DFT results

RbNaMgBr$_{4}$ in No. 11 | r2SCAN+rVV10 | electron density of states mass 0.35 m_e | effective density of conduction states at 300 K 5.2e+18 per cm³ | distance to the next conduction band 1.57 eV | hole mass 1.6 m_e | hole density of states mass 6.0 m_e | effective density of valence states at 300 K 3.7e+20 per cm³
BaAgIrF$_{6}$ in No. 149 | DFT (r2SCAN) | electron density of states mass 0.61 m_e | effective density of conduction states at 300 K 1.2e+19 per cm³ | distance to the next conduction band 0.70 eV | hole mass 32 m_e | hole density of states mass 27 m_e | effective density of valence states at 300 K 3.6e+21 per cm³
SrMg$_{3}$(CO$_{3}$)$_{4}$ in No. 155 | DFT (r2SCAN) | electron density of states mass 2.6 m_e | effective density of conduction states at 300 K 1.1e+20 per cm³ | distance to the next conduction band 0.14 eV | hole mass 26 m_e | hole density of states mass 15 m_e | effective density of valence states at 300 K 1.5e+21 per cm³
MnZrTe3 in P21/m | r2SCAN+rVV10 | electron density of states mass 0.99 m_e | effective density of conduction states at 300 K 2.5e+19 per cm³ | distance to the next conduction band of its spin 0.28 eV | hole mass 0.96 m_e | hole density of states mass 2.1 m_e | effective density of valence states at 300 K 7.4e+19 per cm³
Sr4SbPBr2 in P2/m, #10 | r2SCAN+rVV10 | electron density of states mass 0.67 m_e | effective density of conduction states at 300 K 1.4e+19 per cm³ | distance to the next conduction band 0.00 eV | hole mass 0.92 m_e | hole density of states mass 2.0 m_e | effective density of valence states at 300 K 7e+19 per cm³
AgPtF$_{5}$ in No. 15 | DFT (r2SCAN) | electron density of states mass 4.9 m_e | effective density of conduction states at 300 K 2.7e+20 per cm³ | distance to the next conduction band 1.52 eV | hole mass 5.9 m_e | hole density of states mass 14 m_e | effective density of valence states at 300 K 1.3e+21 per cm³
LiAgZrSe$_{3}$ in No. 11 | DFT (r2SCAN) | electron density of states mass 2.1 m_e | effective density of conduction states at 300 K 7.5e+19 per cm³ | distance to the next conduction band 0.17 eV | hole mass 0.70 m_e | hole density of states mass 1.8 m_e | effective density of valence states at 300 K 6.2e+19 per cm³
erbium sesquisulfide (Er$_{2}$S$_{3}$) in No. 11 | DFT (r2SCAN) | electron density of states mass 0.87 m_e | effective density of conduction states at 300 K 2e+19 per cm³ | distance to the next conduction band 0.59 eV | hole mass 0.77 m_e | hole density of states mass 1.2 m_e | effective density of valence states at 300 K 3.4e+19 per cm³
SrPb$_{2}$MnCl$_{8}$ in No. 10 | r2SCAN+U+rVV10 | electron density of states mass 1.6 m_e | effective density of conduction states at 300 K 5.1e+19 per cm³ | distance to the next conduction band of its spin 0.06 eV | hole mass 2.2 m_e | hole density of states mass 3.8 m_e | effective density of valence states at 300 K 1.8e+20 per cm³
Ba5SeS4 in Immm | r2SCAN+rVV10 | electron density of states mass 1.0 m_e | effective density of conduction states at 300 K 2.7e+19 per cm³ | distance to the next conduction band 0.04 eV | hole mass 0.93 m_e | hole density of states mass 2.7 m_e | effective density of valence states at 300 K 1.1e+20 per cm³
C$_{36}$H$_{34}$O$_{4}$ in No. 2 | r2SCAN+rVV10 | electron density of states mass 1.9 m_e | effective density of conduction states at 300 K 6.7e+19 per cm³ | distance to the next conduction band 0.33 eV | hole mass 5.0 m_e | hole density of states mass 7.3 m_e | effective density of valence states at 300 K 5e+20 per cm³
CaNiMnO(PO$_{4}$)$_{2}$ in No. 62 | r2SCAN+U | electron density of states mass 1.5 m_e | effective density of conduction states at 300 K 4.8e+19 per cm³ | distance to the next conduction band of its spin 0.00 eV | distance to the conduction bottom of the other spin 1.70 eV | hole mass 14 m_e | hole density of states mass 8.7 m_e
AcAs in No. 225 | r2SCAN+rVV10 | electron density of states mass 0.55 m_e | effective density of conduction states at 300 K 1e+19 per cm³ | distance to the next conduction band 4.02 eV | hole mass 0.38 m_e | hole density of states mass 1.0 m_e | effective density of valence states at 300 K 2.6e+19 per cm³
TlPO3 in P21/c | DFT (r2SCAN) | electron density of states mass 0.95 m_e | effective density of conduction states at 300 K 2.3e+19 per cm³ | distance to the next conduction band 0.42 eV | hole mass 4.0 m_e | hole density of states mass 5.1 m_e | effective density of valence states at 300 K 2.9e+20 per cm³
Na2NiGaO4 in P2/m | r2SCAN+U | electron density of states mass 1.8 m_e | effective density of conduction states at 300 K 6.2e+19 per cm³ | distance to the conduction bottom of the other spin 1.76 eV | hole mass 2.2 m_e | hole density of states mass 3.0 m_e | effective density of valence states at 300 K 1.3e+20 per cm³
Cs$_{6}$Au$_{2}$H$_{3}$Cl in No. 12 | r2SCAN+rVV10 | electron density of states mass 0.92 m_e | effective density of conduction states at 300 K 2.2e+19 per cm³ | distance to the next conduction band 0.63 eV | hole mass 1.0 m_e | hole density of states mass 0.90 m_e | effective density of valence states at 300 K 2.2e+19 per cm³
Rb$_{2}$Pd$_{3}$HfS$_{6}$ in No. 69 | DFT (r2SCAN) | electron density of states mass 1.3 m_e | effective density of conduction states at 300 K 3.6e+19 per cm³ | distance to the next conduction band 0.14 eV | hole mass 2.2 m_e | hole density of states mass 5.4 m_e | effective density of valence states at 300 K 3.2e+20 per cm³
Na$_{5}$FeF$_{8}$ in No. 65 | r2SCAN+U | electron density of states mass 39 m_e | effective density of conduction states at 300 K 6.1e+21 per cm³ | distance to the next conduction band of its spin 0.00 eV | distance to the conduction bottom of the other spin 2.63 eV | hole mass 21 m_e | hole density of states mass 11 m_e
Ca$_{3}$PdSb$_{2}$ in No. 62 | r2SCAN+rVV10 | electron density of states mass 0.91 m_e | effective density of conduction states at 300 K 2.2e+19 per cm³ | distance to the next conduction band 0.00 eV | hole mass 0.47 m_e | hole density of states mass 1.9 m_e | effective density of valence states at 300 K 6.3e+19 per cm³
Li2CaCeTe4 in P2/m | r2SCAN+rVV10 | electron density of states mass 41 m_e | effective density of conduction states at 300 K 6.6e+21 per cm³ | distance to the next conduction band 0.00 eV | hole mass 1.2 m_e | hole density of states mass 3.2 m_e | effective density of valence states at 300 K 1.4e+20 per cm³
Ti$_{2}$Ni$_{2}$AlSb in No. 122 | DFT (r2SCAN) | electron density of states mass 1.6 m_e | effective density of conduction states at 300 K 5.1e+19 per cm³ | distance to the next conduction band 0.00 eV | hole mass 2.3 m_e | hole density of states mass 10 m_e | effective density of valence states at 300 K 8.2e+20 per cm³
C$_{34}$H$_{32}$CoN$_{6}$O$_{6}$ in No. 2 | r2SCAN+rVV10 | electron density of states mass 5.3 m_e | effective density of conduction states at 300 K 3e+20 per cm³ | distance to the next conduction band of its spin 1.13 eV | distance to the conduction bottom of the other spin 0.00 eV | hole density of states mass 10 m_e | effective density of valence states at 300 K 7.9e+20 per cm³
LiYAs$_{2}$O$_{7}$ in No. 5 | DFT (r2SCAN) | electron density of states mass 0.55 m_e | effective density of conduction states at 300 K 1e+19 per cm³ | distance to the next conduction band 2.29 eV | hole mass 4.1 m_e | hole density of states mass 4.4 m_e | effective density of valence states at 300 K 2.4e+20 per cm³
Sr$_{2}$YNi$_{2}$GaO$_{7}$ in No. 46 | r2SCAN+U | electron density of states mass 1.1 m_e | effective density of conduction states at 300 K 2.9e+19 per cm³ | distance to the next conduction band of its spin 0.00 eV | hole mass 1.1 m_e | hole density of states mass 3.5 m_e | effective density of valence states at 300 K 1.7e+20 per cm³